tetragonal La3AgAu2 (P4/mmm) by r²SCAN -> C11 88.3 GPa, C12 54.3 GPa, C13 54.3 GPa, C33 84.4 GPa, C44 20.1 GPa, C66 21.0 GPa
cubic VMnRuAl (F-43m) by r²SCAN -> interband ε2 at 3 eV 29, interband ε2 at 5 eV 8.1
trigonal InGa2Sb3 (P3m1), Sn-for-Sb substitution (SnSb) (site 3 of 6), 1/18 substitution by PET-OMat-S+D3(BJ) (machine-learned potential) -> substitution energy E_sub 0.3 eV
Heusler LaAu2In (Fm-3m) by r²SCAN -> C11 110 GPa, C12 69.9 GPa, C44 7.2 GPa
triclinic C11H8ClN3O (P-1) by r2SCAN+rVV10 -> energy above the convex hull 288 meV atom⁻¹, cohesive energy of the solid 5.16 eV per atom, mass density 1.60 g/cm^3
orthorhombic Mn2CoSi3 (Cmmm), [100] axis strained uniaxially by +4.5% by CHGNet 0.3.0 (machine-learned potential) -> volume 14 Å3/atom
monoclinic ScSb2S4Br (C2/m) by PBEsol -> volume 23 Å3/atom
Bi7MoSb24S48 (Cm) by r2SCAN+rVV10 -> formation energy per atom -0.3 eV per atom